DFT results

r2SCAN+U predicts that Ba2Sr6Ti5Re3O24 (space group C2/m, No. 12) has a volume of the conventional unit cell of 989.6 Å³ and a number of formula units Z of 2.
DFT-r2SCAN predicts that Zr5VN6 (space group P-3m1, No. 164) (remark: not the ground state; doubtful) has a volume of the conventional unit cell (Z = 1) of 138.0 Å³.
DFT-r2SCAN gives LiLuPb (space group P63mc) a volume of the conventional unit cell of 135.1 Å³ and a number of formula units Z of 2.
r2SCAN+D3(BJ)-ATM predicts that GaMoO4F (space group P4/nmm, No. 129) has a volume of the conventional unit cell of 181.4 Å³ and a number of atoms in the cell of 14.
DFT (LDA) predicts that PtNiSi4 (space group R-3m, No. 166) has a volume of the conventional unit cell (hexagonal axes) of 257.2 Å³, a number of formula units Z of 3 and a volume per atom of 14.29 Å³.
SevenNet-0 (machine-learned potential) gives Pb2ZrTiO6 (space group Amm2) a volume of the conventional unit cell of 289.6 Å³, a number of atoms in the cell of 20 and a volume per atom of 14.48 Å³.
DFT-PBEsol predicts that Y2LuScO6 (space group P21/c, No. 14) has a volume of the conventional unit cell (Z = 2) of 253.5 Å³ and a volume per atom of 12.67 Å³.
DFT-r2SCAN predicts that Ca3GeSi2O9 (space group P-1, No. 2) has a volume of the conventional unit cell (30 atoms) of 408.9 Å³ and a volume per atom of 13.63 Å³.